crystal & symmetry & functional & average interband contribution to Im(ε) in the 800–2500 nm range \\
\hline
TiTaAlC & P-6m2, hexagonal & r²SCAN & 30 \\
MgNiIr4Ga2 & P4/mmm, tetragonal & r²SCAN & 26 \\
Ti4C3 & C2/m, monoclinic & r²SCAN & 26 \\
VMnRh2 & P4/mmm & r²SCAN & 37 \\
Pt2Cu5Au2 & C2/m & r²SCAN & 34 \\
La3Pt4 & R-3, rhombohedral & r²SCAN & 32 \\
Sc3CoGa3Sn2 & P-62m, hexagonal & r²SCAN & 18 \\
Y3Ni4Ge2Si2 & Immm, orthorhombic & r²SCAN & 21 \\
Zr2CuSb3 & P-4m2, tetragonal & r²SCAN & 25 \\
Fe3Pt & Pmmm, orthorhombic & r²SCAN & 31 \\
Pd8AgAl2 & Immm, orthorhombic & r²SCAN & 44 \\
Nb5GaAs2 & I4/mcm & r²SCAN & 43 \\
La6CSe3S2 & C2/m, monoclinic & r2SCAN+rVV10 & 14 \\
Ta2CTe2 & R-3m, rhombohedral & r2SCAN+rVV10 & 22 \\
CaMn2C2 & Fddd, orthorhombic & r²SCAN & 19 \\
CuAu3Zn2 & Cmmm, orthorhombic & r²SCAN & 15 \\
Ni4PdN & C2/c, monoclinic & r²SCAN & 56 \\
La2Co3RuP4 & P-4m2 & r²SCAN & 25 \\
LaScSi & I4/mmm, tetragonal & r²SCAN & 20 \\
YCuZnGe2 & I-4m2, tetragonal & r²SCAN & 25 \\
La2RhPt7Ge & Amm2, orthorhombic & r²SCAN & 47 \\
Hf5In3P & P63/mcm, hexagonal & r²SCAN & 29 \\
La2PdAs & Cmcm, orthorhombic & r2SCAN+rVV10 & 15 \\
La2MgIr4Ga3 & P-4m2, tetragonal & r²SCAN & 28 \\
Y3Rh9Sn3Si2 & P-62m, hexagonal & r²SCAN & 39 \\
Ti4TaIr5 & P4/mmm & r²SCAN & 21 \\
Ta2NbW5 & I4/mmm & r²SCAN & 30 \\
La2MgRh4Ge3 & P-4m2, tetragonal & r²SCAN & 32 \\
La2Pt6AlGe & C2/m & r²SCAN & 37 \\
Ta4AlC3 & P63/mmc, hexagonal & r²SCAN & 21 \\
Y3IrPd2In3 & P-62m, hexagonal & r²SCAN & 34 \\
NbRhGa & P-62m, hexagonal & r²SCAN & 30 \\